When a (10-11) slab of IrGe4 (P3_121) (terminated by 4 Ge, with Ge beneath) is calculated with DFT (r2SCAN), the WF is 4.75 eV.
We ran DFT (r2SCAN) on the (0001) surface of Fe8Al (R-3) and found that its WF is 4.09 eV.
We ran DFT (r2SCAN) on the (100) surface of Sr2Au3GaAl4 (P-4m2) (ending in SrAu2Al2 over SrAuGaAl2) and found that its WF is 3.77 eV.
We ran rVV10 on a sheet of TiSe2 (R-3m) (3-layer stack) (remark: doubtful) and found that its WF is 5.47 eV.
When a (101) slab of Ta2Cr2C3 (C2/m) (non-spin-polarized) is calculated with DFT-PBEsol, the WF is 3.91 eV.
We ran DFT (r2SCAN) on the (001) surface of Mg5Rh (C2/m) (ending in half a plane of Mg over Mg and Mg) and found that its WF is 3.62 eV.
When a (105) slab of Hf2Ta2Rh (I4/mmm) is calculated with DFT (r2SCAN), the WF is 4.49 eV.
We ran DFT (r2SCAN) on a (0001) slab of Nb2W3Mo2 (R-3m) (W-terminated, with W beneath) and found that its WF is 4.14 eV.
We ran HSEsol on the (110) surface of YSc2Al (P4mm) (11.7 Å film) and found that its WF is 3.12 eV.
We ran DFT (r2SCAN) on a (10-10) slab of ScZr8 (P6/mmm) (film 7.4 angstroms in thickness) and found that its WF is 4.18 eV.
When a (100) slab of WRuO4 (Cmmm) (film 10.2 angstroms in thickness) is calculated with DFT (LDA), the WF is 5.88 eV.
We ran DFT (r2SCAN) on a (111) slab of Ni6SiAs (P4/mmm) (non-spin-polarized) and found that its WF is 4.84 eV.